Calculated properties

At the HISS level, In5AlCo8Mn2 [#10] (remark: another spin order may be lower) shows a total magnetic moment of 22.00 μB/formula unit.
According to HSEsol, V2ZrHfN4 [#123] (remark: another spin order may be lower) has a net moment of 4.13 μB/formula unit.